Task: estimate the AM05 result for Ag5Cu [P4/mmm].
Answer: bulk elastic modulus 119 GPa

Task: estimate the r²SCAN result for Er2CdGe2 [P4/mbm].
Answer: distance between nearest germanium atoms 2.49 Å, minimum cadmium–germanium bond distance d_min 2.87 Å and minimum erbium–germanium bond distance d_min 2.91 Å

Task: estimate the PBEsol result for CoPb2 [C2/m].
Answer: formation energy from the elements 0.29 eV per atom

Q: What does r²SCAN give for CaPdPtGa5 [Imm2]?
A: The single-crystal elastic constant C11 is 122 GPa, the single-crystal elastic constant C12 is 69.9 GPa, the single-crystal elastic constant C13 is 48.2 GPa, the single-crystal elastic constant C22 is 135 GPa, the single-crystal elastic constant C23 is 81.8 GPa and the single-crystal elastic constant C33 is 161 GPa.

Q: What does r²SCAN give for V5GaB2 [I4/mcm]?
A: The ħω_p (intraband, unscreened) is 2.48 eV, the lowest bare plasma energy over all polarisations is 2.20 eV, the lowest-energy plasmon is 21.17 eV, the solar absorptance of an opaque sample is 43 %, the VLT (10 nm film) is 20 % and the spectral extent of optical hyperbolicity is 0.00 eV.

Task: estimate the r²SCAN result for Zr3Ti2Bi3 [P63/mcm].
Answer: Zr 4d PDOS at EF (states/eV/Zr atom) 1.35, Ti 3d PDOS at EF (states/eV/Ti atom) 1.11, Bi 6s PDOS at EF (states/eV/Bi atom) 0.013 and Bi 6p PDOS at EF (states/eV/Bi atom) 0.073

Task: estimate the r²SCAN result for Y4ZnInO [Cmcm].
Answer: ħω_p (intraband, unscreened) 1.85 eV, lowest bare plasma energy over all polarisations 1.63 eV, lowest-energy plasmon 12.37 eV, quasi-static Q_LSPR (−ε1/ε2) at 633 nm 0.19, solar absorptance of an opaque sample 46 % and VLT (10 nm film) 33 %

Q: What does r2SCAN+rVV10 give for C15H18ClIN2O2Pt [P-1]?
A: The number of 2p electrons per nitrogen atom in filled states is 3.4, the band center ε_2p − E_VBM of occupied N states is -5.55 eV, the number of 1s electrons per hydrogen atom in filled states is 0.7, the band center ε_1s − E_VBM of occupied H states is -5.67 eV, the number of 5d electrons per platinum atom in filled states is 8.2 and the band center ε_5d − E_VBM of occupied Pt states is -2.90 eV.

Task: estimate the r²SCAN result for Ti8C3Sb2N3 [P-3m1].
Answer: number of 5p electrons per antimony atom in filled states 3.4, EF-referenced center of mass of the occupied Sb 5p partial DOS -4.43 eV, number of 2p electrons per nitrogen atom in filled states 4.2 and EF-referenced center of mass of the occupied N 2p partial DOS -5.47 eV

Q: What does r2SCAN+rVV10 give for BaNb4O6(100) deposited on Ti5Te4(110)?
A: The work of separation is 1.27 J m-2, the minimum interfacial distance is 2.17 Å and the work function difference (BaNb4O6 minus Ti5Te4) is -0.572 eV.

Q: What does r²SCAN give for Pa6PS5 [C2/m]?
A: The magnitude of ms(Pa) with SOC is 0.00 μB and the net spin moment μS from a spin-orbit calculation is 0.00 μB per formula unit.

Task: estimate the r²SCAN result for HfCrB2 [Amm2].
Answer: ε2 at 3 eV excluding the intraband (Drude) term 15 and ε2 at 5 eV excluding the intraband (Drude) term 12

Task: estimate the r²SCAN result for LaCeZn2As2O2 [P4mm].
Answer: magnetic moment at the Ce site 0.88 μB

Q: What does PBEsol give for Cu5Ge [C2/m]?
A: The frequency of the lowest Γ-point optical mode (negative values denote imaginary frequencies) is 119.0 cm^-1.

Task: estimate the PBEsol result for CaMgLa2 [Fm-3m].
Answer: mean density of states in a window of roughly ±0.2 eV centred on EF 0.936 states/eV per atom, Fermi velocity averaged over the Fermi surface 3.641 10⁵ m/s, Hill shear modulus 16.59 GPa, E_VRH 41.97 GPa, elastic stiffness coefficient c11 37.09 GPa and elastic stiffness coefficient c12 26.14 GPa

Q: What does r²SCAN give for Y3CuSiS7 [P63]?
A: The maximum e33 over all directions is 1.52 C m⁻², the maximum d33 over all directions is 30.7 pC/N, the maximum shear piezoelectric coefficient d is 34.2 pC/N, the magnitude of the hydrostatic piezoelectric coefficient dh is 7.0 pC/N, the highest longitudinal piezoelectric coefficient g is 149 mV m/N and the highest thickness coupling coefficient k_t² is 14.3 %.

Task: estimate the HSE06 with spin–orbit coupling result for Ba2AlTe4 [P21/m].
Answer: thermopower of the undoped material at room temperature assuming DOS-proportional scattering 0 μV/K, thermopower of the undoped material at 600 K assuming DOS-proportional scattering 1 μV/K and thermopower of the undoped material at 900 K assuming DOS-proportional scattering -1 μV/K

Task: estimate the r²SCAN result for Ac2Cu2O5 [C2/m].
Answer: computed direct gap Eg^dir 1.12 eV and computed E_gap with SO coupling 0.93 eV

Task: estimate the r²SCAN result for Sc2RhAg [P4/mmm].
Answer: mean atomic volume 18.1 A^3/atom

Q: What does r2SCAN+rVV10 give for RbCaLaCl6 [P-31c]?
A: The abs(CQ) for Ca is 0.149 MHz, the highest NQR transition frequency for Ca is 0.032 MHz, the EFG tensor eigenvalue Vzz for La is 3.01 ×10²¹ V/m², the ηQ(La) is 0.00, the abs(CQ) for La is 15.0 MHz and the highest NQR transition frequency for La is 3.21 MHz.

Task: estimate the r2SCAN+rVV10 result for the 193Ir Mössbauer spectrum of Pt2IrTe6 [C2/m].
Answer: δIS (Ir, rel. to Ir metal) -0.45 mm/s

Q: What does r²SCAN give for SrZnAsH [P4/nmm]?
A: The EFG tensor eigenvalue Vzz for H is -0.019 ×10²¹ V/m², the ηQ(H) is 0.00, the abs(CQ) for H is 0.0013 MHz and the highest NQR transition frequency for H is 0.001 MHz.

Task: estimate the r²SCAN result for CaScAu2Si2 [P-6m2].
Answer: lightness (L*) 73, CIE 1976 a* coordinate -2, color parameter b* -3 and chroma C* 3

Q: What does r2SCAN+U+rVV10 give for CeCo2Cl8 [C2/c]?
A: The E above hull is 48 meV atom⁻¹ and the density is 3.54 g cm⁻³.

Task: estimate the r²SCAN result for Hf2Ni2Pd2InAl [P-4m2].
Answer: EFG tensor eigenvalue Vzz for Ni -0.52 ×10²¹ V/m², ηQ(Ni) 0.00, abs(CQ) for Ni 2.02 MHz, highest NQR transition frequency for Ni 1.01 MHz, EFG tensor eigenvalue Vzz for Pd 1.39 ×10²¹ V/m² and ηQ(Pd) 0.14

Q: What does r²SCAN give for Zr2Co [Immm]?
A: The ε2 at 0.5 eV excluding the intraband (Drude) term is 58, the ε2 at 0.75 eV excluding the intraband (Drude) term is 46, the ε2 at 1 eV excluding the intraband (Drude) term is 40, the ε2 at 1.25 eV excluding the intraband (Drude) term is 33, the ε2 at 1.5 eV excluding the intraband (Drude) term is 30 and the ε2 at 2 eV excluding the intraband (Drude) term is 26.

Task: estimate the PBEsol result for the neutral yttrium vacancy in YCu2Ga2 [I4/mmm] (25-atom cell, from the pure elements).
Answer: formation energy 4.37 eV

Task: estimate the r2SCAN+rVV10 and r2SCAN result for Cd4TeSe2S [I-42m].
Answer: Froehlich coupling parameter of the electron polaron 0.380, e⁻ polaron binding energy 10 meV, electron-polaron mass m_pol 0.11 mₑ, valence-band Fröhlich constant 0.846, hole-polaron binding energy Eb 23 meV and mean LO phonon frequency ωLO 27 meV

Q: What does r²SCAN give for orthorhombic AgSCN [Pnnm]?
A: The E above hull is 276 meV atom⁻¹, the cohesive energy per atom is 4.34 eV per atom and the density is 3.41 g cm⁻³.
In experiments on AgSCN (C2/c), the density is 3.746 g/cm³.

Q: What does r2SCAN+rVV10 give for Pbcn W2C(101) on P6/mmm YSi2(11-20)?
A: The work of separation is 3.55 J m-2, the minimum interfacial distance is 2.49 Å and the work function difference (W2C minus YSi2) is 0.52 eV.

Task: estimate the r2SCAN+rVV10 result for BaMg2AuZn [I4mm].
Answer: computed VBM–CBM gap 0.00 eV

Task: estimate the PBEsol result for Rh2CoPb [I4/mmm].
Answer: bulk elastic modulus 193 GPa